First-principles data

Compound	Symmetry	Functional	Bulk modulus [GPa]
Lu3Ni6Si2	Im-3m	DFT-r2SCAN	140